Simulation summary

YMg2O2(PO4) (P-1) by r2SCAN+rVV10 → total spin moment per formula unit 0.00 μB
tetragonal Ca3Mn2Ge3O12 garnet by r2SCAN+U → total spin moment per formula unit 0.00 μB
AcHBr2 (P63/mmc) by rev-vdW-DF2 → total spin moment per formula unit 0.00 μB
Pt5Zn2 (Ibam) by DFT (r2SCAN) → total spin moment per formula unit 0.00 μB
Li4ZnGa2 (R-3m) by DFT (r2SCAN) → total spin moment per formula unit 0.00 μB
Hf3V (P63/mmc) by DFT (PBEsol) → total spin moment per formula unit 1.21 μB
KInO2 (R-3m) by DFT (r2SCAN) → total spin moment per formula unit 0.00 μB
Rb2NaAlO3 (C2/m) by r2SCAN+rVV10 → total spin moment per formula unit 0.00 μB
Sc3IrO6 (R-3) by DFT (r2SCAN) → total spin moment per formula unit 0.00 μB
Zr3N (Cmmm) by DFT (r2SCAN) → total spin moment per formula unit 0.00 μB
Ni6InGa (P4/mmm) by DFT (PBEsol) (remark: another spin order may be lower) → total spin moment per formula unit 1.38 μB
MnPd2Pt2Zn3 (Pmmm) by HISS (remark: another spin order may be lower) → total spin moment per formula unit 4.88 μB
Rb4LiCl5 (P2/m) by r2SCAN+rVV10 → total spin moment per formula unit 0.00 μB
Na2FeRuO6 (P21/c) by r2SCAN+U → total spin moment per formula unit 4.0 μB
BaPdH6 (R-3m) by DFT (r2SCAN) → total spin moment per formula unit 0.00 μB
Na3ScF6 (P2_1/c) by DFT (r2SCAN) → total spin moment per formula unit 0.00 μB
NiZnSb (Pnma) by DFT (r2SCAN) → total spin moment per formula unit 0.00 μB
AgCuZnGeO4 (I-4) by r2SCAN+rVV10 → total spin moment per formula unit 0.00 μB
TiWN3 (P2/m) by DFT (r2SCAN) → total spin moment per formula unit 0.00 μB
LiMg2PS (R3m) by DFT (r2SCAN) → total spin moment per formula unit 0.00 μB
Pb2Si2PoO8 (R-3m) by r2SCAN+rVV10 → total spin moment per formula unit 0.00 μB
FeCoIn (P6_3/mmc) by DFT-LDA (remark: another spin order may be lower) → total spin moment per formula unit 3.46 μB
Al4SiC4 (P6_3mc) by r2SCANh → total spin moment per formula unit 0.00 μB
CsBa2Au2Bi (P-3m1) by r2SCAN+rVV10 → total spin moment per formula unit 0.00 μB